Calculated properties

compound, symmetry, case, functional, remark, surface formation energy [J/m2]
(0001) trigonal Ag2SrS2 surface, P-3m1, 6.9 Å thin film, LAK, doubtful: it includes the strain energy of another functional's geometry, 0.39
(111) monoclinic In3AuO6 surface, C2/m, -, r2SCAN meta-GGA, -, 0.84
(100) tetragonal Pt2LuSi2 surface, P4/nmm, "outermost layer Pt2LuSi2, subsurface Pt2LuSi2", r2SCAN meta-GGA, -, 1.43
(10-2) monoclinic P2Cl4 surface, P2_1/c, -, r2SCAN+rVV10, -, 0.11
Cd2TiTe4, I-4, (001) surface, r2SCAN+rVV10, -, 0.33
(100) monoclinic SnCuSbSe3 surface, P2_1/m, 8.1 Å thin film, DFT (PBEsol), -, 0.29
(100) tetragonal AgZr2Mg surface, P4/mmm, -, r2SCAN meta-GGA, -, 1.39
(110) tetragonal Al11S16 surface, P-4m2, -, r2SCAN meta-GGA, -, 0.31
(40-1) monoclinic As2TeSe2 surface, C2/m, -, r2SCAN meta-GGA, -, 0.11
(001) orthorhombic Au2BaGeS4 surface, C222_1, "outermost layer a half layer of Ba, subsurface S", r2SCAN meta-GGA, -, 0.39
Cu3Si, I4/mmm, "(101) surface, ending in half a plane of Cu over Si, Cu and Cu", r2SCAN meta-GGA, -, 1.57
(111) tetragonal Nb4TaGe3 surface, I4/mcm, -, r2SCAN meta-GGA, -, 2.12